Fr2CrS2 in Ibam, #72
functional: r²SCAN+rVV10
density-of-states mass of conduction electrons: 9.2 m_e
electron effective density of states (Nc) at room temperature: 7e+20 per cm³
energy distance to the next-lowest conduction band with the same spin orientation: 0.47 eV
hole effective mass: 7.4 m_e
density of states effective mass of holes: 7.9 m_e
valence band effective density of states N_v at room temperature: 5.5e+20 per cm³

Pt3In2Sn2 in C2/m, #12
functional: r²SCAN
distance between the nearest platinum and indium atoms: 2.71 Å
distance between the nearest platinum and tin atoms: 2.74 Å

R-3m Al4C3(0001) on Fm-3m CrN(100)
functional: r²SCAN+rVV10
interface separation energy: 2.05 J/m2
shortest distance across the interface: 2.01 Å
dipole-induced potential shift at the interface: -0.37 eV

Cd3PbSe4 in R3m, #160
functional: SevenNet-0 (machine-learned potential)
lowest optical phonon frequency at Γ (imaginary shown as negative): 18.60 cm^-1

HoNiSn in Pnma
functional: r²SCAN
ρλ product along the least favorable axis: 24.9 ×10⁻¹⁶ Ω m²

AuCu2Al in F-43m
functional: PET-OMAD-S (machine-learned potential)
ΔE_f: -0.23 eV per atom

Cd3Zn2S3Se2 in R3m, #160
functional: PET-OMat-S (machine-learned potential)
lowest optical phonon frequency at Γ (imaginary shown as negative): 30.00 cm^-1
lattice thermal conductivity at room temperature, averaged over x, y and z: 8.725 W/mK
in-plane (⊥ c) lattice thermal conductivity at room temperature: 9.473 W/mK
Tr(κ_L)/3 at room temperature with zero isotopic mass variance: 9.055 W/mK

ordered SnS1.5Te0.5 in P1, #1, neutral sulfur vacancy (VS) (site 2 of 6), 24-atom supercell, referenced to the pure elements
functional: r²SCAN+D3(BJ)
E_f: 1.99 eV

monoclinic Ba2MgSi2O7, barium vacancy (VBa), at the chemical potential limit most favorable to the defect
functional: r²SCAN with HSE06 band edges
remark: further charges may be stable
formation energy (charge +1, Fermi level at VBM): 5.61 eV
formation energy (charge 0, Fermi level at VBM): 5.04 eV
formation energy (charge -1, Fermi level at VBM): 5.35 eV
formation energy (charge -2, Fermi level at VBM): 7.57 eV

TaRu4CN4 in P3m1, #156, in the TaMo4CN4 lattice
functional: AM05
density of electronic states g(E) within roughly 0.2 eV on either side of the Fermi level: 0.798 states/eV per atom

Ir3Si4 in R-3m, #166
functional: OFR2
theoretical VBM–CBM gap: 0.00 eV

Dion–Jacobson RbLaNb2O7 in Imma, #74, electrons in the conduction band
functional: r²SCAN with spin–orbit coupling
thermopower S with 1e+18 carriers/cm³ at room temperature: -549 μV/K
thermopower S with 1e+19 carriers/cm³ at room temperature: -351 μV/K
thermopower S with 1e+20 carriers/cm³ at room temperature: -154 μV/K
thermopower S with 1e+21 carriers/cm³ at room temperature: -22 μV/K

wolframite-type NiWO4
functional: r²SCAN+U
remark: not an altermagnet
spin polarisation of the current along its most favourable direction: 0.00 %
maximum altermagnetic spin splitting: 0.00 eV
average altermagnetic (AM) splitting of opposite-spin bands: 0.000 eV

SnGeSeTe in Pm, #6, neutral tellurium-on-tin antisite defect (TeSn), supercell of 32 atoms
functional: HSE06
theoretical energy gap between occupied and unoccupied states: 0.000 eV

SrAu3Zn in I4mm, #107
functional: r²SCAN
ΔE_f: -0.55 eV per atom

Ba2Pd3Ag in R-3m, #166
functional: r²SCAN
interband part of Im ε(ω) at a photon energy of 0.5 eV: 18
interband part of Im ε(ω) at a photon energy of 0.75 eV: 18
interband part of Im ε(ω) at a photon energy of 1 eV: 27
interband part of Im ε(ω) at a photon energy of 1.25 eV: 21
interband part of Im ε(ω) at a photon energy of 1.5 eV: 16
interband part of Im ε(ω) at a photon energy of 2 eV: 15